formula; space group; method; net magnetization [μ_B/atom]
Ba4Hf3PoO12; I4/m; r2SCAN; 0.0